DFT results

r2SCAN run on Ti2PdAu2 (C2/m) finished: free-carrier plasma frequency = 2.48 eV, Fermi velocity v_F (rms) = 2.81 ×10⁵ m/s, product of resistivity and mean free path = 25.7 ×10⁻¹⁶ Ω m², lowest plasma frequency ω_p = 1.96 eV, largest intraband plasma frequency = 3.21 eV, ρλ product along the best axis = 17.6 ×10⁻¹⁶ Ω m²